First-principles data

compound  symmetry  theory  remark  result
CCsN  Pmmn  MACE-MPA-0 (machine-learned potential)  -  volume of the conventional unit cell 188.6 Å³; number of atoms in the cell 6; volume per atom 31.44 Å³
perovskite LaO3Rh  -  HSE06+D3  -  volume of the conventional unit cell (Z = 4) 241.0 Å³
Co6FeLa3Ru2  C2/m  SevenNet-0 (machine-learned potential)  -  volume of the conventional unit cell 434.7 Å³; number of atoms in the cell 24; volume per atom 18.11 Å³
Sb2SrZn  I4/mmm  PBEsol  -  volume of the conventional unit cell (16 atoms) 426.7 Å³; volume per atom 26.67 Å³
BaH2Sb2Sr  P1  PET-OMat-S (machine-learned potential)  -  volume of the conventional unit cell 167.3 Å³; number of formula units Z 1; volume per atom 27.89 Å³
Ir3AgCu2Al2  Pmmm  r2SCAN+rVV10  -  volume of the conventional unit cell (8 atoms) 107.0 Å³
La3O6Sc  R-3  HSE06  -  volume of the conventional unit cell (hexagonal axes, Z = 6) 984.6 Å³
BaO4  C2/c  HSE12s  -  volume of the conventional unit cell (Z = 4) 277.6 Å³
AlGaS6Sb2  R3m  r2SCAN+D3(BJ)  -  volume of the conventional unit cell (hexagonal axes, 30 atoms) 639.5 Å³
Bi2LaMg  P4/mmm  r2SCAN+rVV10  -  volume of the conventional unit cell 116.8 Å³; number of atoms in the cell 4
CdSe3Zn2  Cmc21  r2SCAN+rVV10  -  volume of the conventional unit cell 582.0 Å³; number of atoms in the cell 24
Ga2InN4Sc  Pm  PBE  -  volume of the conventional unit cell 109.0 Å³; number of formula units Z 1; volume per atom 13.62 Å³
BaBiIO2  Cmcm  HSE06  -  volume of the conventional unit cell 512.2 Å³; number of atoms in the cell 20
STe5  P1  LDA  -  volume of the conventional unit cell 179.7 Å³; number of atoms in the cell 6; volume per atom 29.96 Å³
ordered CoGe0.25Si0.75  P21  r2SCAN  -  volume of the conventional unit cell (16 atoms) 174.0 Å³
Li2Pb2S3  C2/m  LDA  doubtful: it relaxed to a cell whose proportions differ from the given one's by over 8%  volume of the conventional unit cell (14 atoms) 295.2 Å³; volume per atom 21.09 Å³